Computed values

| Crystal | Symmetry | Method | Magnetic moment per formula unit [μB] |
|---|---|---|---|
| LiSc₃Pd₂ | Fd-3m | r²SCAN | 0.00 |